Q: What does HSE06 give for antisite Sn on the S sublattice (Sn_{S}) in olivine-type Mg2S4Sn (site 8d at 0.17 0.5 0.24)?
A: The (3+/4+) charge transition level above the VBM is 0.10 eV, the (3+/4+) charge transition level below the CBM is 3.14 eV, the (2+/3+) charge transition level above the VBM is 0.72 eV, the (2+/3+) charge transition level below the CBM is 2.52 eV, the (+/2+) charge transition level above the VBM is 2.05 eV and the (+/2+) charge transition level below the CBM is 1.19 eV.